Computed values

According to r²SCAN, Fe5Co6Ir [Cmmm] has a total magnetic moment per formula unit of 26.90 μ_B.
According to r2SCAN+rVV10, In4S5 [R-3m] has a total magnetic moment per formula unit of 0.00 μB.